Formula	Symmetry	System	Method	Remark	Result	experiment
hexagonal AlHfNiPd	P-6m2	-	HSE06	-	density of states N(E) averaged over approximately EF ± 0.4 eV 0.425 states/eV per atom	-
rhombohedral Mg2RhZn3	R-3m	-	r²SCAN	-	Bader volume averaged over Mg sites 6.4 Å^3; Bader volume averaged over Rh sites 27.2 Å^3; Bader volume averaged over Zn sites 17.9 Å^3	-
Tb5Ni2In4	Pbam	-	r²SCAN	-	resistivity–mean free path product along the worst axis 44.0 ×10⁻¹⁶ Ω m²	-
Fe13Ge3	Pm-3m	Cd substituting for Ge, 1 in 6	r²SCAN	-	lattice parameter a 5.808 angstrom; average distance from the dopant site to its 8 nearest neighbors 2.587 angstrom; change in average atomic volume 2.177 %	-
Pnma Nb2C(100) on P-31m Li2ZrF6(10-10)	-	-	r2SCAN+rVV10	this method failed a lab check: work of separation	work of separation 1.11 J m⁻²	-
monoclinic ordered SiSe1.5S0.5	Cm	-	r2SCAN+rVV10	-	distance to the convex hull 17 meV atom⁻¹; crystal binding energy relative to isolated atoms 4.02 eV/atom; mass per unit volume 3.31 g/cm³	-
Cu2MgV2O8	C2/m	-	HSE06	-	theoretical minimum direct band gap 3.77 eV	-
CaMg2As2	P-3m1	O on As's site, in the growth that favours it most	r2SCAN with HSE06 band edges	-	formation energy at the VBM for charge state +1 0.74 eV; formation energy at the VBM for charge state 0 2.18 eV; formation energy at the VBM for charge state -1 4.08 eV	-
rhombohedral ordered GeTe0.5Se0.5	R-3m	-	r²SCAN	-	CBM effective mass 0.14 mₑ	-
trigonal ordered CuIn0.5Al0.5O2	P-3m1	-	a thermal average over PBEsol's bands (fitted to HSE06's)	-	valence-band conductivity effective mass based on HSE06 bands 2.715 mₑ	-
a-AlO (atomic ratio Al:O = 40:60)	-	O vacancy, mean of the individual site values	HSE06	this method failed its lab check; a learned potential made the glass; often metastable	(-/0) level relative to the valence band maximum 5.71 eV; (-/0) level's depth below the conduction band minimum -0.25 eV	-
triclinic ordered Sr1.5Ca0.5NiWO6	P1	-	r2SCAN+U	-	conduction-band effective mass at 6° from [1−11] 3.2 mₑ; conduction-band effective mass at 5° from [1−1−1] 4.4 mₑ; conduction-band effective mass at 2° from [110] 7.0 mₑ	-
tetragonal CaP2Ru2	I4/mmm	-	r2SCAN+rVV10	-	modulus of rigidity 90 GPa; elastic modulus (E) 214 GPa	-
Cr3W3Ge2	R32	on the lattice of V3Cr3Ge2	MS1	-	theoretical electronic band gap 0.00 eV	-
tetragonal BaFe2P2	I4/mmm	-	r²SCAN	-	barium electric field gradient (Vzz) -8.45 ×10²¹ V/m²; electric field gradient asymmetry η at the barium nucleus 0.07; modulus of the barium nuclear quadrupole coupling e²Qq/h 48.2 MHz; highest zero-field quadrupole resonance frequency of the Ba nuclei 24.1 MHz; iron electric field gradient (Vzz) 2.45 ×10²¹ V/m²; electric field gradient asymmetry η at the iron nucleus 0.79	-
half-Heusler CoMnSb	-	-	r²SCAN	-	magnetic polarization J 0.73 T; Fermi-level spin polarization 68 %	saturation moment per atom 1.4 μB (C1b)